Within r2SCAN, ScSnTaO6 (space group P42nm) is found to have a lattice vibrational free energy at 50 K of 70 meV per atom, a lattice vibrational free energy at 100 K of 68 meV per atom, a lattice vibrational free energy at 200 K of 61 meV per atom, a lattice vibrational free energy at 298 K of 46 meV per atom, a lattice vibrational free energy at 600 K of -36 meV per atom and a lattice vibrational free energy at 1000 K of -198 meV per atom.
Within r2SCAN, Sr$_{4}$Mn$_{4}$Sn$_{3}$Ge (strontium manganese tin germanide) (space group I4mm, No. 107) (remark: not the ground state; without LO-TO splitting) is found to have a highest phonon wavenumber at q = 0 (without LO–TO splitting) of 197 cm^-1.